DFT results

Compound; Symmetry; System; Method; γ_surf [J m-2]
(0 1 1)-oriented orthorhombic Sn2Ta surface; Fddd, no. 70; Sn-terminated, with Ta beneath; r2SCAN; 1.1
(1 1 0)-oriented tetragonal Au2RhZn3 surface; P4/mmm, no. 123; 6.4 Å thick layer; PET-OMat-S (machine-learned potential); 1.0
HfTaN3; Pnma; (121) surface; r2SCAN; 1.8
(3 1 0)-oriented rutile O2Sn surface; P4_2/mnm, no. 136; -; r2SCAN; 1.6